When amorphous Te0.78As0.12Ge0.1 is calculated with r2SCAN+D3 (remark: a learned potential made the glass), the energy of formation is 0.096 eV atom⁻¹.

When Ca3SnTe4 (calcium tin telluride) (Cmmm, no. 65) is calculated with r2SCAN+rVV10 shifted to the HSE06 gap, the theoretical absorption onset relative to the band gap is 0.18 eV, the optical absorption edge at 10 μm⁻¹ (direct transitions only) is 2.77 eV, the direct absorption coefficient at 589 nm is 0.00 per μm and the ideal solar conversion efficiency of a 0.5 micron thick PV cell without phonon-assisted absorption is 13.0 %.